monoclinic Ti6C5 [C2/m, No. 12], isolated Hf solute atom by DFT (r2SCAN) => Ti-site substitutional solution enthalpy of Hf -0.82 eV, solution energy of Hf on the Ti site at saturation 0.31 eV, volume change per Hf atom substituting for Ti 4.7 Å3